Computed values

Formula; Symmetry; Case; Theory; Remark; Formation energy per atom [eV/atom]
orthorhombic Bi1 In1 O3; Pcca; -; DFT-LDA; doubtful: it includes the strain energy of another functional's geometry; -1.61
rhombohedral As1 Na1 Ni1 O4; R-3; -; r²SCAN+U; -; -1.64
monoclinic C2 Gd1 O6 Tl1; C2/c; -; DFT (r2SCAN); -; -2.06
tetragonal As1 Ga3 P2; I-4m2; -; DFT-LDA; -; -0.37
rhombohedral As1 O6 P1 Sc2; R3m; -; SevenNet-0 (machine-learned potential); -; -2.47
orthorhombic Hf1 Ir6 Sn1; Cmmm; Cmmm order; PET-MAD-S 1.6 (machine-learned potential); -; -0.42
trigonal Hf2 S1 Se5 Sn1; P3m1; -; DFT-LDA; -; -1.10
triclinic Ba(OH)Br·4H2O; P-1; -; r²SCAN+rVV10; -; -1.37
Yb2CdS4 thiospinel; -; -; OFR2; -; -1.52
orthorhombic Ag1 Hf1 K1 S3; Cmcm; -; DFT (r2SCAN); -; -1.34
ZrMoGe; Pnma; -; DFT (PBEsol); -; -0.65
tetragonal Hf5 Ni4 Rh1; P4/mmm; -; DFT (r2SCAN); -; -0.51